{"compound": "CuCN2 (copper carbodiimide)", "space_group": "P2_1/c", "method": "rVV10", "volume of the unit cell (Z = 4) [Å³]": 169.9, "volume per atom [Å³]": 10.62}